{"compound": "Ce6Mg23C", "space_group": "Fm-3m, no. 225", "method": "r²SCAN", "number of interstitial electrons per formula unit": 0.48}
{"compound": "CoCO3", "space_group": "R-3c", "method": "HSE06", "theoretical direct band gap [eV]": 4.73}